With r2SCAN+rVV10, we obtain for Cm ScAl3N4(010) [wurtzite (11-20)] on R-3c CaCO3(10-11) a work of separation of 1.19 J/m^2, a closest atomic contact across the interface of 1.83 angstrom and a dipole potential step across the interface of 0.190 eV.
With r²SCAN, we obtain for Ag₂AuZn₆ (C2/m) a mean net atomic charge of Ag from Bader analysis of -0.39 e, a mean net atomic charge of Au from Bader analysis of -0.77 e and a mean net atomic charge of Zn from Bader analysis of 0.26 e.
Calculations on a substitutional Li impurity at the Sr site in SrSnTeO₆ (P312) with HSE (remark: further charges may be stable) yield a charge-state transition level (+/0) referenced to the VBM of 0.65 eV, a charge-state transition level (+/0) under the CBM of 3.95 eV, a charge-state transition level (0/-) referenced to the VBM of 0.93 eV and a charge-state transition level (0/-) under the CBM of 3.66 eV.
Calculations on FeB-type MnB with r²SCAN yield a highest magnetic moment on any atom of 2.15 μB, a saturation magnetization of 1.46 T, an unsigned degree of spin polarisation at EF of 28 % and an energy change from FM to the most stable non-FM ordering of 112 meV per magnetic atom. In experiments on it, the saturation moment per atom is 0.96 μB (extrapolated to 0 K).
Calculations on a Bi₂Te₂Se (0001) (R3̄m)/Ag₅SbS₄ (110) (Cmc2₁) heterostructure with r2SCAN+rVV10 with HSE06 band edges yield a VBO (Bi₂Te₂Se − Ag₅SbS₄) of 0.61 eV.
With PET-OMat-S (machine-learned potential), we obtain for Ti₃MoRu₂ (P4/mmm) (cell parameters taken from Zr₃MoRu₂) a wavenumber of the lowest-lying optical phonon at the Brillouin zone centre (negative if imaginary) of 62.67 cm-1.
Calculations on the (10-11) surface of Mn3Ni (P63/mmc) (ending in MnNi over MnNi and, on the other side, ending in 2 Mn over 2 Mn) with r²SCAN yield a mean surface energy γ of 1.95 J/m^2 and an average of the principal surface stresses (mean of both faces, tension positive) of 0.1 N/m.
Calculations on In substituting for Si in Sc5Si3 (P63/mcm) (1 in 12) with r²SCAN yield a cell length a of 7.932 angstrom, a c of 5.866 angstrom, a ⟨dNN⟩ (dopant site, 11-fold coordination) of 3.035 angstrom and a relative change in volume per atom of 1.755 %.
With r2SCAN+rVV10, we obtain for SrTiO₃ (100) (Pm3̄m) on ZnAs₂ (100) (P2₁/c) a work of separation of 0.627 J/m^2, a closest atomic contact across the interface of 2.01 angstrom and a dipole potential step across the interface of -0.420 eV.
Calculations on Mg₃Pt₄In (I4/mmm) with r²SCAN yield an ε″ (interband, 0.5 eV) of 38, an ε″ (interband, 0.75 eV) of 23, an ε″ (interband, 1 eV) of 21, an ε″ (interband, 1.25 eV) of 17, an ε″ (interband, 1.5 eV) of 15 and an ε″ (interband, 2 eV) of 15.
Calculations on Y2Pd9Sb (P4/mmm) with r²SCAN yield a 400–700 nm absorption cross section per volume of a sphere in water in the small-particle limit of 12 μm²/μm³ and a 700–1350 nm absorption cross section per volume of a sphere in water in the small-particle limit of 5.1 μm²/μm³.
Calculations on CuAlIBr₃ (P1) with r2SCAN+rVV10 yield a Cu-site Vzz of 0.69 ×10²¹ V/m², a (Vxx − Vyy)/Vzz at the Cu site of 0.66, a magnitude of CQ(Cu) of 3.67 MHz, a highest Cu NQR frequency of 1.96 MHz, an Al-site Vzz of 0.186 ×10²¹ V/m² and a (Vxx − Vyy)/Vzz at the Al site of 0.34.